First-principles data

compound & space group & theory & result \\
\hline
CeOs3IrB4 & P2 & DFT (PBE) & volume of the conventional unit cell 231.5 Å³; number of formula units Z 2 \\
TiNbSi2 & Immm & rev-vdW-DF2 & cell volume V (8 atoms) 122.7 Å³ \\
Cd3Hg3S2Se4 & P3m1 & DFT (r2SCAN) & cell volume V 336.3 Å³; number of atoms in the cell 12 \\
InGa3Sb2As2 & R3m & DFT-LDA & unit-cell volume (hexagonal axes) 631.5 Å³; number of formula units Z 3 \\
InIrTcTa & P4$_2$/mmc, No. 131 & DFT (PBEsol) & cell volume V 128.1 Å³; number of atoms in the cell 8 \\
ErAsO4 & I41/a & hybrid DFT (HSE06) & unit cell volume 276.7 Å³; number of formula units Z 4 \\
PtPdSi2 & Pmc21 & DFT (PBEsol) & unit-cell volume 117.8 Å³; number of formula units Z 2 \\
Al$_2$GaCo$_3$ & P4/mmm, No. 123 & DFT (r2SCAN) & unit-cell volume (6 atoms) 68.88 Å³; volume per atom 11.48 Å³ \\
ZnNi$_5$Pt$_6$ & Immm, No. 71 & PET-OMat-S (machine-learned potential) & unit-cell volume (Z = 2) 324.5 Å³ \\
CdCN$_2$ & R$\bar{3}$m, No. 166 & DFT-LDA & volume of the unit cell (hexagonal axes) 149.5 Å³; number of formula units Z 3 \\
ZnCdMgO$_3$ & P3m1, No. 156 & DFT (PBEsol) & unit cell volume 158.2 Å³; number of formula units Z 2 \\
In10AlGaP12 & Cm & DFT (PBEsol) & unit-cell volume (Z = 2) 1175 Å³; volume per atom 24.47 Å³ \\
LaP$_3$O$_9$ & C222$_1$, No. 20 & r²SCAN+rVV10 & unit cell volume 716.0 Å³; number of atoms in the cell 52 \\
Rh$_5$Pd$_3$Mo & Imm2, No. 44 & MACE-MPA-0 (machine-learned potential) & unit cell volume (18 atoms) 264.3 Å³; volume per atom 14.68 Å³ \\
SnGe$_3$Te$_4$ & Pm$\bar{3}$m, No. 221 & DFT (PBEsol) & unit cell volume 216.8 Å³; number of formula units Z 1 \\
AlScLa$_2$O$_6$ & P4/mmm, No. 123 & PET-OMat-S (machine-learned potential) & cell volume 123.2 Å³; number of atoms in the cell 10 \\